Within r2SCAN+rVV10, InTe5 (Cm) is found to have a R(450 nm) of 79 %, a R(550 nm) of 77 %, a R(633 nm) of 76 % and a R(650 nm) of 75 %. HfCoNi2 (P4/mmm) was studied in r²SCAN, where its R(450 nm) equals 59 %, its R(550 nm) equals 64 %, its R(633 nm) equals 59 % and its R(650 nm) equals 59 %. Sc2NiRh (P4/mmm) was studied in r²SCAN, where its R(450 nm) equals 32 %, its R(550 nm) equals 35 %, its R(633 nm) equals 51 % and its R(650 nm) equals 53 %. Sn3SeS3 (Cmcm) was studied in r2SCAN+rVV10, where its R(450 nm) equals 45 %, its R(550 nm) equals 42 %, its R(633 nm) equals 36 % and its R(650 nm) equals 35 %.